Simulation summary

Pd5 Sn1 Zr1 (P4/mmm) by r²SCAN (remark: metallic, and in good metals electrons carry most of the heat) -> ratio of bulk modulus to shear modulus 2.83, speed of longitudinal sound waves 4.73 km s⁻¹, transverse sound velocity 2.32 km s⁻¹, average sound velocity 2.60 km s⁻¹, Debye temperature 299 K, minimum lattice thermal conductivity κ_min 0.78 W/(m·K)
Li1 Te6 Th2 Tl3 (C2/m) by r²SCAN+rVV10 -> Bader volume averaged over Li sites 4.7 Å3, Bader volume averaged over Tl sites 32.4 Å3, Bader volume averaged over Th sites 24.1 Å3, Bader volume averaged over Te sites 45.5 Å3
K4 Ni1 Pd1 Te4 (C2/m) by GGA-PBEsol (remark: doubtful) -> hole effective mass (harmonic mean over directions) 0.470 mₑ
Mo1 Si2 Ta2 (P4/mbm) by PBEsol+DMFT -> largest lasting magnetic moment of any d shell in the paramagnetic regime 0.130 μ_B, largest equal-time local magnetic moment of any d shell 1.736 μ_B, mass enhancement m*/m 1.066
Ag4 Sc1 (I4/m) by WC -> electronic density of states near the Fermi level (within about 0.2 eV) 0.352 states/eV per atom
As1 La1 P4 (P2₁/m), electrons by HSE06 + SOC -> highest power factor normalised by the relaxation time at 600 K with a Seebeck coefficient of magnitude no less than 100 microvolts per K 9.6 ×10¹⁰ W/(m K² s)
Nb1 Sn1 Te2 (P6̄m2) by r²SCAN+rVV10 -> shear modulus 19.0 GPa, E 50.9 GPa, Poisson ratio 0.34, volumetric mass density 6.88 g/cm3, modulus of hydrostatic compression 52.0 GPa, A^U 7.0
Al1 Cu2 Ga1 S3 Se1 (P1) by GGA-PBEsol -> ΔHf -0.68 eV per atom
Hf2 Ru3 Zr1 (P3̄m1) by r²SCAN -> electronic density of states at the Fermi level N(EF) 0.17 per eV per atom
Cs1 F6 Fe1 (Cmmm) by r²SCAN+U -> volumetric mass density 3.72 g/cm3, E_hull (compound itself excluded from the hull) 7 meV atom⁻¹
B4 Mg1 Mo1 (P6/mmm) by r²SCAN -> volume per atom 9.1 Å^3/atom
hexagonal Nd(0001) deposited on cubic RuSi(110) by r²SCAN+rVV10 (remark: this method failed a lab check: work of separation) -> interfacial work of separation 3.66 J/m2
Ba2 Br1 F3 (P3̄m1) by r²SCAN -> electron DOS effective mass 0.49 mₑ, effective conduction band density of states (300 K) 8.5e+18 per cm³, spacing of the two lowest CBs 1.19 eV, effective mass (holes) 3.5 mₑ, hole DOS effective mass 7.4 mₑ, effective DOS Nv (T = 300 K) 5.1e+20 per cm³
a-NbYO₄ gate dielectric on 4H-SiC by r²SCAN with hybrid band edges (remark: a learned potential made the glass; this method failed a lab check: barrier for electrons) -> conduction band offset (insulator relative to the semiconductor) -0.265 eV
Mg1 N1 Ni2 Pd1 (P4/mmm) by r²SCAN -> bulk elastic modulus 171 GPa
B3 S10 Tl3 (P1̄) by r²SCAN -> formation energy relative to the convex hull 0.0 meV atom⁻¹, atomisation energy per atom 3.83 eV per atom, volumetric mass density 4.45 g/cm3, formation enthalpy with spin-orbit coupling -0.403 eV per atom
S2 Sb2 Te1 (R3̄m) by r²SCAN + SOC -> spin splitting of the valence band 0.00 meV, valence-band spin-splitting constant 0.00 eV Å, energy separation of the spin-split conduction bands 0.00 meV, conduction-band spin-splitting constant α 0.00 eV Å
Cr1 Li6 Mg3 O12 Si2 (P1) by r²SCAN+U -> volumetric mass density 2.74 g/cm3, E_hull (compound itself excluded from the hull) 27 meV atom⁻¹
B4 Cr3 Mo2 (P2₁/c) by r²SCAN -> net magnetic moment μ 0.00 μ_B/atom
Au2 La5 Sn1 (I4/mcm) by r²SCAN -> ΔHf -0.73 eV per atom
Ba2 Ca1 Co1 F14 Fe2 (C2/c) by r²SCAN+U -> Co atomic magnetic moment μ(Co) -2.61 μ_B, Fe atomic magnetic moment μ(Fe) 4.05 μ_B
Bi1 S4 Si1 Tl1 (P2₁/c) by r²SCAN+rVV10 -> formation energy relative to the convex hull 0.0 meV atom⁻¹, atomisation energy per atom 3.80 eV per atom, volumetric mass density 5.38 g/cm3, formation enthalpy with spin-orbit coupling -0.581 eV per atom
F1 O3 Se1 Y1 (P2₁/m), point defect Zr_Y by HSE -> charge-state transition level (0/+1) referenced to the VBM 3.73 eV, charge-state transition level (0/+1) under the CBM 1.76 eV, charge-state transition level (−1/0) referenced to the VBM 3.74 eV, charge-state transition level (−1/0) under the CBM 1.76 eV
Ni7 Sn1 (Fm3̄m), under 4.5 GPa pressure by SOGGA -> computed Eg 0.00 eV
CsK2LiCl4 (Cmcm) by r²SCAN+rVV10 -> K NQCC (absolute value) 0.612 MHz, highest nuclear quadrupole resonance frequency of potassium 0.335 MHz, electric field gradient Vzz at Li -0.038 ×10²¹ V/m², lithium electric field gradient (EFG) asymmetry parameter 0.68, Li NQCC (absolute value) 0.037 MHz, highest nuclear quadrupole resonance frequency of lithium 0.020 MHz
Co6 Mn6 Y1 (Immm) by r²SCAN -> electronic density of states at the Fermi level N(EF) 0.68 per eV per atom
Ca2 Mg1 O3 (P3̄m1) by MACE-MPA-0 (machine-learned potential) -> lowest zone-center optical phonon frequency (negative if imaginary) 156.3 cm⁻¹
Dy2O3 (P-3m1), Mg on Dy's site by r²SCAN with HSE06 band edges (remark: further charges may be stable; 4f levels left out) -> charge-state transition level (−1/0) referenced to the VBM 0.98 eV, charge-state transition level (−1/0) under the CBM 4.76 eV
TaWMo2C4 (Pmm2) by rev-vdW-DF2 -> electronic density of states near the Fermi level (within about 0.2 eV) 0.395 states/eV per atom
H3 O8 V1 Y3 (P2₁/m), (001)-oriented surface, terminated by 2 O over 3 H by r²SCAN+U -> outward displacement of the outermost O atoms relative to the slab centre 0.22 Å
ZnRuTaO6 (P42nm) by r²SCAN -> volume per atom 11.1 Å^3/atom
Ag1 Ru2 (P6₃/mmc) by DFT-LDA -> electronic density of states near the Fermi level (within about 0.2 eV) 1.095 states/eV per atom